Simulation summary

| crystal | space group | system | method | remark | result |
|---|---|---|---|---|---|
| Ca3ZnAl | Cmcm | - | r2SCAN | - | width of the hyperbolic energy window 0.00 eV; C* (CIE L*C*h) 4; L* 84; a* value 2; CIELAB b* 4; smallest principal plasma frequency ħω_p 2.69 eV |
| Ti3GaC | Cmcm | - | r2SCAN | - | atomic volume 14 Å³ per atom |
| La-Fe-Ga compound La4FeGa | #2 | - | r2SCAN | - | formation energy -0.1 eV/atom |
| La4N2SeS2 | C2/m | - | r2SCAN | - | r2SCAN Eg w/o SOC 1.23 eV |
| Ac3AsSe3 | R3c | - | HSE06 | - | computed bandgap 1.8 eV |
| V-Pd-Au compound VPd2Au | #123 | - | r2SCAN | - | formation energy -0.2 eV/atom |
| BaLaAgTeS2 | #63 | - | r2SCAN+rVV10 | - | mean Bader charge on silver atoms 0.09 e; mean Bader charge on barium atoms 1.48 e; mean Bader charge on lanthanum atoms 1.86 e; mean Bader charge on tellurium atoms -0.96 e; mean Bader charge on sulfur atoms -1.23 e |
| La-Sc-Pd-Sn compound La2ScPd4Sn3 | #115 | - | r2SCAN | - | electron occupation of the 5d subshell per lanthanum atom 2.0; EF-referenced center of mass of the occupied La 5d partial DOS -2.00 eV; electron occupation of the 4f subshell per lanthanum atom 0.1; EF-referenced center of mass of the occupied La 4f partial DOS -1.73 eV; electron occupation of the 3d subshell per scandium atom 1.7; EF-referenced center of mass of the occupied Sc 3d partial DOS -2.07 eV |
| Ca2LaTaO6 (calcium lanthanum tantalum oxide) | #12 | - | r2SCAN | - | CBM effective mass 0.89 m_e |
| copper(II) chloride (CuCl2) | - | two-dimensional (2D) nanosheet, εyy = +2.4%, other strain components zero, y in-plane and ⊥ shortest lattice vector | HSE03 | doubtful: this k-mesh is coarse for a metal | VBM depth below vacuum 7.8 eV |
| CoNiGe2 (cobalt nickel germanide) | #26 | - | HSE06 | - | formation energy -0.2 eV/atom |
| Tl2Rh2SnS6 (thallium rhodium tin sulfide) | #162 | - | r2SCAN shifted to the HSE06 gap | - | RI at 589 nm (polarization ⊥ c) 3.81; n (E ∥ c, λ = 589 nm) 3.85 |
| ordered YAs0.25P0.75 | #65 | - | HSE06 | - | computed bandgap 0.0 eV |
| Fr4AuCl3 (francium gold chloride) | #65 | - | r2SCAN+rVV10 shifted to the HSE06 gap | - | na(589 nm) 1.83; refractive index nb at 589 nm 1.83; n (E ∥ c, λ = 589 nm) 1.84 |
| Y3AlC3 (yttrium aluminum carbide) | #51 | - | r2SCAN | - | superconducting transition temperature for μ* = 0.10 0.41 K; superconducting transition temperature for μ* = 0.16 0.00 K |
| Ta2Ge | Pnma | - | r2SCAN | - | bare Drude plasma energy 3.33 eV; minimum unscreened ħω_p over polarizations 2.69 eV; lowest bulk plasmon energy 20.75 eV; percentage of solar radiation absorbed by an opaque slab 43 %; T_lum (film thickness 10 nm) 20 %; width of the hyperbolic region 0.00 eV |
| D023-ZrGa3 | - | neutral vacant Ga site, Wyckoff 4e, x = 0, y = 0, z = 0.38, gallium-rich growth conditions | r2SCAN | - | defect formation enthalpy ΔHf 0.9 eV |
| Pd2Si (10-10) grown on Cu3Ge (001) | - | - | r2SCAN+rVV10 | - | ideal work of separation (W_sep) 2.44 J/m^2; shortest interfacial contact distance 2.33 Å; work function difference (Pd2Si minus Cu3Ge) 0.156 eV |
| Zr-Ni-Os-Bi compound Zr2NiOsBi2 | #122 | - | r2SCAN | - | electron occupation of the 6s subshell per bismuth atom 1.6; Bi 6s-band center vs. VBM (occupied states) -11.55 eV; electron occupation of the 6p subshell per bismuth atom 3.6; Bi 6p-band center vs. VBM (occupied states) -3.46 eV |
| CuMnS2 (copper manganese sulfide) | #51 | - | r2SCAN | - | formation energy -0.7 eV/atom |
| C8H24Cl6N2Re | #225 | - | r2SCAN+rVV10 | - | mean atoms-in-molecules (AIM) basin volume for N 7.3 Å^3; mean atoms-in-molecules (AIM) basin volume for H 6.3 Å^3; mean atoms-in-molecules (AIM) basin volume for Re 13.4 Å^3; mean atoms-in-molecules (AIM) basin volume for C 9.6 Å^3; mean atoms-in-molecules (AIM) basin volume for Cl 31.9 Å^3 |
| Hf2PtP (hafnium platinum phosphide) | #11 | - | r2SCAN | - | bare Drude plasma energy 3.17 eV; minimum unscreened ħω_p over polarizations 2.10 eV; lowest bulk plasmon energy 18.58 eV; percentage of solar radiation absorbed by an opaque slab 49 %; T_lum (film thickness 10 nm) 31 %; width of the hyperbolic region 0.00 eV |
| ordered Cs1.5K0.5AgH3 | #164 | - | r2SCAN+rVV10 | - | mh (∥ ab) 1.0 m_e; hole mass parallel to the c-axis 1.1 m_e |
| rutile TiO2 | P42/mnm | holes | r2SCAN + spin-orbit coupling | - | Seebeck coefficient at 300 K and a carrier concentration of 1e+18 cm⁻³ 602 uV/K; Seebeck coefficient at 300 K and a carrier concentration of 1e+19 cm⁻³ 404 uV/K; Seebeck coefficient at 300 K and a carrier concentration of 1e+20 cm⁻³ 210 uV/K; Seebeck coefficient at 300 K and a carrier concentration of 1e+21 cm⁻³ 59 uV/K |
| Rh7Ge (rhodium germanide) | #25 | using the Co7Ge cell parameters | r2SCAN | - | electronic density of states near the Fermi level (within about 0.2 eV) 0.859 states/eV per atom |
| Mg3Co4ZnGe3Sb | #129 | - | r2SCAN | - | theoretical density 6.28 g/cm³; energy relative to competing phases 66 meV per atom; cohesive energy 3.46 eV/atom; N(EF) 0.45 per eV per atom |
| CoMnO3 | R-3 | - | PBEsol+U | without LO-TO splitting | maximum zone-center phonon frequency (no LO-TO splitting) 630 cm⁻¹ |
| C7H13ClOPdS | #2 | - | HSE06 | - | computed bandgap 3.4 eV |
| BiAsSe3 | #160 | - | rVV10 | doubtful: the gap is so narrow that the bands may be inverted | hole conductivity effective mass (directional harmonic mean) 0.267 m_e |
| La-Ni-Ga compound La4NiGa3 | #25 | neutral La on the Ni site, 32-atom supercell, referenced to the pure elements | HSE06 | doubtful: it includes the strain energy of another functional's geometry | defect formation enthalpy ΔHf 1.6 eV |
| Y4As3 (yttrium arsenide) | #166 | - | r2SCAN+rVV10 | - | elastic stiffness constant C11 121 GPa; elastic stiffness constant C12 44.3 GPa; elastic stiffness constant C13 40.5 GPa; elastic stiffness constant C33 97.8 GPa; elastic stiffness constant C44 41.1 GPa; elastic stiffness constant C14 -3.0 GPa |
| KBa2RhH8 (potassium barium rhodium hydride) | #164 | - | r2SCAN | - | me* (∥ ab) 1.2 m_e; electron m* (∥ c) 1.3 m_e |